Calculated properties

CuSe [#216] by G0W0 from r2SCAN => G₀W₀ IMFP for 5 eV electrons 4.3 nm, quasihole lifetime at 2 eV from one-shot GW 2.5 fs, G0W0 hole inelastic mean free path at 2 eV 0.6 nm
cubic perovskite TaKO3, +2% biaxial strain in the (110) plane, other dimensions held by HSE06 (remark: doubtful) => mh* (harmonic average over directions) 1.442 mₑ
PdCo2Hf3 [#123] by r2SCAN => minimum hafnium–cobalt bond distance d_min 2.75 angstrom, minimum hafnium–palladium bond distance d_min 2.87 angstrom
PdPtCl6 [C2/m] by r2SCAN+rVV10 => average volume per atom 22 Å3/atom